crystal, symmetry, functional, result
MgScPd₄Sn₂, "R3̄m, No. 166", r2SCAN, volume of the conventional unit cell (hexagonal axes) 411.1 Å³; number of formula units Z 3
WRh2, Cmcm, SevenNet-0 (machine-learned potential), volume of the conventional unit cell 175.3 Å³; number of formula units Z 4
Ir₅InAl₄, "P4/mmm, No. 123", PBEsol, volume of the conventional unit cell 140.2 Å³; number of atoms in the cell 10
Mg₃CdO₄, "Pm3̄m, No. 221", r2SCAN, volume of the conventional unit cell 84.77 Å³; number of atoms in the cell 8
Mg₂AgAu₄Al, "R3̄m, No. 166", r2SCAN, volume of the conventional unit cell (hexagonal axes) 409.0 Å³; number of atoms in the cell 24
Rb₂Al₂SeS₃, "P1, No. 1", PBEsol, volume of the conventional unit cell 228.8 Å³; number of atoms in the cell 8; volume per atom 28.61 Å³
AgSb₃, "R3̄m, No. 166", PET-OMAD-S (machine-learned potential), "volume of the conventional unit cell (hexagonal axes, Z = 3) 305.6 Å³"
NaCl₃ (sodium trichloride), "Pnma, No. 62", r2SCAN, volume of the conventional unit cell 381.6 Å³; number of atoms in the cell 16
IrRu3, Cmmm, HSE06, volume of the conventional unit cell (Z = 2) 107.4 Å³
Ca₃STe₂, "P3̄m1, No. 164", vdW-DF-cx, volume of the conventional unit cell 169.3 Å³; number of formula units Z 1
Ca3TeO6, R-3, r2SCAN, "volume of the conventional unit cell (hexagonal axes, Z = 6) 844.2 Å³"
Mn2Pd3, Cmmm, r2SCAN, volume of the conventional unit cell (20 atoms) 296.0 Å³; volume per atom 14.80 Å³